Calculated properties

cubic O7 Pt2 Sc2 [Fd-3m, No. 227]
functional: r²SCAN
magnetic moment per formula unit: 0.00 μB

Co8S7 [Amm2]
functional: r²SCAN
net moment: 0.00 μB/formula unit

L12 FePt3
functional: OFR2
remark: in its own antiferromagnetic order
net moment per formula unit: 0.00 μB

trigonal Mo1 O6 Pb1 Ti1 [P312, No. 149]
functional: r²SCAN
total spin moment: 0.00 μB/formula unit